Simulation summary

Q: What does diffusion Monte Carlo on cohesion (with LDA's fixed nodes) give for rock-salt BaS (Fm-3m)?
A: The DMC cohesive energy is 4.80 eV/atom.
As measured, BaS (Fm-3m) has a cohesive energy of 4.653 eV per atom (rock salt).